Calculated properties

wurtzite GaN (space group P63mc); DFT-PBEsol; cell volume V: 45.51 Å³; number of formula units Z: 2